With DFT-r2SCAN, we obtain for YbPd₃B [Pm-3m, No. 221] a distance between the nearest palladium and boron atoms of 2.14 Å and a distance between the nearest ytterbium and palladium atoms of 3.02 Å.

With DFT-r2SCAN, we obtain for Ti₄SnSbN₂ [P-6m2, No. 187] a distance between the nearest titanium and nitrogen atoms of 2.11 Å, a distance between the nearest titanium and antimony atoms of 2.86 Å and a distance between the nearest titanium and tin atoms of 2.96 Å.

With DFT-r2SCAN, we obtain for BaCr₂S₃ [Cmcm, No. 63] a distance between the nearest chromium and sulfur atoms of 2.30 Å and a distance between the nearest barium and sulfur atoms of 3.32 Å.

Calculations on Cs2AuPS4 [Pbcm] with r2SCAN+rVV10 yield a distance between the nearest phosphorus and sulfur atoms of 2.01 Å, a distance between the nearest gold and sulfur atoms of 2.29 Å and a distance between the nearest cesium and sulfur atoms of 3.41 Å.